DFT results

Q: What does r2SCAN+rVV10 give for anti-Ruddlesden–Popper Ba4As2O in I4/mmm?
A: The B is 44 GPa.